According to r²SCAN+rVV10, PaRb₂Cl₆ in #164 has a mean Bader atomic volume of rubidium of 28.7 Å^3, a mean Bader atomic volume of protactinium of 19.3 Å^3 and a mean Bader atomic volume of chlorine of 32.4 Å^3. According to r²SCAN, Os₃ScB₄ in #63 has a density of states at the Fermi energy including spin-orbit interaction of 0.21 per eV per atom and an atomisation energy per atom including spin-orbit effects of 7.00 eV/atom.